Calculated properties

cesium lead fluorocarbonate [#187], electrons by r2SCAN+SOC -> maximum PF/τ at 300 K 6.7 ×10¹⁰ W/(m K² s), maximum PF/τ at 600 K 21 ×10¹⁰ W/(m K² s), maximum PF/τ at 900 K 38 ×10¹⁰ W/(m K² s)
CuGa3As2Te2 [#115], electrons by r2SCAN+SOC (remark: The undoped crystal's own electrons and holes change the coefficient by 10 μV/K or more up to 10¹⁸ per cm³ at 600 K and up to 10¹⁹ at 900 K, and the second set's often at heavier doping and lower temperature too. Those values hang on the gap, and on giving electrons and holes the same relaxation time. r2SCAN usually makes a gap too narrow. HSE06 gives these bands a gap of 0.80 eV) -> maximum PF/τ at 300 K with a Seebeck coefficient of at least 100 μV/K in magnitude 4.2 ×10¹⁰ W/(m K² s), maximum PF/τ at 600 K with a Seebeck coefficient of at least 100 μV/K in magnitude 16 ×10¹⁰ W/(m K² s), maximum PF/τ at 900 K with a Seebeck coefficient of at least 100 μV/K in magnitude 47 ×10¹⁰ W/(m K² s)
C6H12CaO14P2 [P-1], holes by r2SCAN+SOC (remark: The holes are so heavy that they may hop rather than move in bands, which the calculation assumes) -> maximum PF/τ at 300 K 3.4 ×10¹⁰ W/(m K² s), maximum PF/τ at 600 K 2.3 ×10¹⁰ W/(m K² s), maximum PF/τ at 900 K 1.7 ×10¹⁰ W/(m K² s)
alpha-AgGaO2 [R-3m], electrons by r2SCAN+SOC (remark: The undoped crystal's own electrons and holes change the coefficient by 10 μV/K or more up to 10¹⁸ per cm³ at 900 K, and the second set's often at heavier doping and lower temperature too. Those values hang on the gap, and on giving electrons and holes the same relaxation time. r2SCAN usually makes a gap too narrow. HSE06 gives these bands a gap of 2.01 eV) -> maximum PF/τ at 300 K 2.6 ×10¹⁰ W/(m K² s), maximum PF/τ at 600 K 7.4 ×10¹⁰ W/(m K² s), maximum PF/τ at 900 K 13 ×10¹⁰ W/(m K² s)
As2Te5 [#12], electrons by HSE06+SOC -> maximum PF/τ at 300 K 6.8 ×10¹⁰ W/(m K² s), maximum PF/τ at 600 K 20 ×10¹⁰ W/(m K² s), maximum PF/τ at 900 K 35 ×10¹⁰ W/(m K² s)
SmCdGa [#189], electrons by r2SCAN+SOC (remark: The undoped crystal's own electrons and holes change the coefficient by 10 μV/K or more up to 10²¹ per cm³ at 300 K, up to 10²¹ at 600 K and up to 10²¹ at 900 K, and the second set's often at heavier doping and lower temperature too. Those values hang on the overlap, and on giving electrons and holes the same relaxation time. r2SCAN can close a real gap. In the DFT code and without spin-orbit coupling, HSE06 gives these bands no gap) -> maximum PF/τ at 300 K 1.8 ×10¹⁰ W/(m K² s), maximum PF/τ at 600 K 7.5 ×10¹⁰ W/(m K² s), maximum PF/τ at 900 K 13 ×10¹⁰ W/(m K² s)
TlBSe3 [Cc], electrons by HSE06+SOC -> maximum PF/τ at 300 K with a Seebeck coefficient of at least 100 μV/K in magnitude 5.3 ×10¹⁰ W/(m K² s)
KYW2O8 [C2/c], holes by r2SCAN+SOC (remark: The holes are so heavy that they may hop rather than move in bands, which the calculation assumes) -> maximum PF/τ at 300 K 11 ×10¹⁰ W/(m K² s), maximum PF/τ at 600 K 14 ×10¹⁰ W/(m K² s), maximum PF/τ at 900 K 14 ×10¹⁰ W/(m K² s)
YbClF [P4/nmm], electrons by r2SCAN+SOC (remark: The undoped crystal's own electrons and holes change the coefficient by 10 μV/K or more up to 10¹⁹ per cm³ at 600 K and up to 10²⁰ at 900 K, and the second set's often at heavier doping and lower temperature too. Those values hang on the gap, and on giving electrons and holes the same relaxation time. r2SCAN usually makes a gap too narrow. HSE06 gives these bands a gap of 2.61 eV) -> maximum PF/τ at 600 K with a Seebeck coefficient of at least 100 μV/K in magnitude 12 ×10¹⁰ W/(m K² s), maximum PF/τ at 900 K with a Seebeck coefficient of at least 100 μV/K in magnitude 26 ×10¹⁰ W/(m K² s)
HgCd2Se3 [#9], holes by HSE06+SOC -> maximum PF/τ at 300 K 6.3 ×10¹⁰ W/(m K² s), maximum PF/τ at 600 K 22 ×10¹⁰ W/(m K² s), maximum PF/τ at 900 K 42 ×10¹⁰ W/(m K² s)
CaTiTeO6 [#163], electrons by r2SCAN+SOC -> maximum PF/τ at 300 K 8.5 ×10¹⁰ W/(m K² s), maximum PF/τ at 600 K 17 ×10¹⁰ W/(m K² s), maximum PF/τ at 900 K 21 ×10¹⁰ W/(m K² s)
Cu2ZrTeSe2 [#12], holes by r2SCAN+SOC (remark: The undoped crystal's own electrons and holes change the coefficient by 10 μV/K or more up to 10¹⁸ per cm³ at 300 K, up to 10¹⁹ at 600 K and up to 10²⁰ at 900 K, and the second set's often at heavier doping and lower temperature too. Those values hang on the gap, and on giving electrons and holes the same relaxation time. r2SCAN usually makes a gap too narrow. HSE06 gives these bands a gap of 0.57 eV) -> maximum PF/τ at 300 K 5.9 ×10¹⁰ W/(m K² s), maximum PF/τ at 600 K 11 ×10¹⁰ W/(m K² s), maximum PF/τ at 900 K 14 ×10¹⁰ W/(m K² s)